DFT results

Crystal  Space group  Method  Arithmetic mean of the Voigt and Reuss shear moduli [GPa]  VRH Young's modulus [GPa]  Elastic stiffness constant C11 [GPa]  Elastic stiffness constant C12 [GPa]  Elastic stiffness constant C13 [GPa]  Elastic stiffness constant C33 [GPa]
MgCd2ZnTe4  #156  PET-OMAD-S (machine-learned potential)  14.29  38.32  59.50  33.18  25.51  74.44